Q: What does PBEsol give for tetragonal RuSnSr2O6 (I4/m)?
A: The density of states within about 0.2 eV of the Fermi level is 0.488 states/eV per atom, the spin polarisation near the Fermi level is -99.72 % and the largest spin moment on one atom is 1.054 μB.